Calculations on Pt15CdSi24 (P3m1) with DFT (r2SCAN) yield a unit-cell volume (40 atoms) of 646.4 Å³ and a volume per atom of 16.16 Å³.

With DFT (PBEsol), we obtain for Cu3Ti2 (I4/mmm, No. 139) a cell volume of 133.7 Å³ and a number of formula units Z of 2.

With SevenNet-l3i5 (machine-learned potential), we obtain for CsNdSe2 (R-3m) a cell volume (hexagonal axes) of 425.3 Å³ and a number of atoms in the cell of 12.

With r2SCAN0, we obtain for Fr2KLaCl6 (R-3) a conventional cell volume (hexagonal axes, 30 atoms) of 1129 Å³.

With DFT (r2SCAN), we obtain for Ca2BeZn3P4 (P-3m1) a cell volume V (20 atoms) of 365.8 Å³.

With MACE-MPA-0 (machine-learned potential), we obtain for vacancy-ordered double perovskite SnRb2Cl6 a unit cell volume of 1135 Å³ and a number of atoms in the cell of 36.

With DFT (r2SCAN), we obtain for PtBa4O6 (R-3c, No. 167) a cell volume (hexagonal axes) of 1154 Å³ and a number of formula units Z of 6.

Calculations on TiPt3C32S16F48 (P-1, No. 2) with r2SCAN+D4 yield a unit cell volume of 1437 Å³, a number of formula units Z of 1 and a volume per atom of 14.37 Å³.